{"formula": "tetragonal Y-V-Co compound YVCo₃", "sg": "I4̄m2, tetragonal", "xc": "r²SCAN", "remark": "the magnetic order is undecided", "total magnetic moment [μB per formula unit]": 2.32}
{"formula": "orthorhombic Mg-Sc-Co-Ni compound Mg₄Sc₄CoNi", "sg": "Cmmm, orthorhombic", "xc": "mBEEF", "remark": "another spin order may be lower", "magnetic moment per formula unit [μB]": 1.51}
{"formula": "monoclinic sodium zinc oxide Na₂Zn₂O₃", "sg": "P2₁/c, monoclinic", "xc": "r²SCAN", "total spin moment per formula unit [μB]": 0.00}
{"formula": "hexagonal lithium strontium phosphide LiSrP", "sg": "P6̄m2, hexagonal", "xc": "r²SCAN", "magnetic moment per formula unit [μB]": 0.00}
{"formula": "tetragonal Mn-Fe-Ir-Pt compound Mn₂Fe₄Ir₃Pt₃", "sg": "P4/mmm, tetragonal", "xc": "PBE", "net moment per formula unit [μB]": 0.00}
{"formula": "wurtzite BeTe", "sg": "P63mc", "xc": "HSE06", "net magnetic moment [μB/formula unit]": 0.00}
{"formula": "NaCuO", "sg": "I4/mmm", "xc": "HSE06", "magnetic moment [μB per formula unit]": 0.00}
{"formula": "BaCaSn", "sg": "Pnma", "xc": "PBE", "magnetic moment per formula unit [μB]": 0.00}
{"formula": "tetragonal calcium rhodium silicide CaRh₂Si₂", "sg": "I4/mmm, tetragonal", "xc": "r²SCAN", "magnetic moment [μB/formula unit]": 0.00}
{"formula": "hexagonal scandium indium nitride Sc₃InN₂", "sg": "P6₃/mmc, hexagonal", "xc": "r²SCAN+rVV10", "net magnetic moment [μB/formula unit]": 0.00}
{"formula": "orthorhombic aluminum niobium oxide AlNb₂O₆", "sg": "Cmmm, orthorhombic", "xc": "r²SCAN+D4", "total magnetic moment [μB per formula unit]": 0.00}
{"formula": "rhombohedral Co-Au compound Co₂Au₃", "sg": "R3̄m, rhombohedral", "xc": "PBEsol", "remark": "another spin order may be lower", "total magnetic moment per formula unit [μB]": 3.63}